formula & symmetry & method & formation energy per atom [eV/atom] \\
\hline
KIn5Se8 & C2/m & r2SCAN+rVV10 & -0.8 \\
TiCuGeAs & P4/nmm & r²SCAN & -0.5 \\